{"formula": "MoFe2Pt", "sg": "I-4m2", "xc": "EAM (force field)", "remark": "without LO-TO splitting", "highest Γ-point phonon frequency [cm^-1]": 230}
{"formula": "TiV2Se4", "sg": "Fdd2", "xc": "r2SCAN meta-GGA", "3d-projected electron count per Ti site in the occupied bands": 2.7, "DOS-weighted average of E − E_VBM over occupied Ti 3d states [eV]": -2.84, "3d-projected electron count per V site in the occupied bands": 3.8, "DOS-weighted average of E − E_VBM over occupied V 3d states [eV]": -1.45, "4p-projected electron count per Se site in the occupied bands": 4.7, "DOS-weighted average of E − E_VBM over occupied Se 4p states [eV]": -3.50}
{"formula": "SrPb2MgCl8", "sg": "P2/m", "xc": "r2SCAN+rVV10", "ΔE_hull [meV per atom]": 77, "energy of cohesion [eV atom⁻¹]": 3.65, "crystal density [g cm⁻³]": 3.89, "formation energy with SOC [eV atom⁻¹]": -1.891}
{"formula": "CsSmO2", "sg": "P6_3/mmc", "xc": "r2SCAN meta-GGA", "remark": "4f levels left out", "ΔE_hull [meV per atom]": 0.0, "crystal density [g cm⁻³]": 6.70}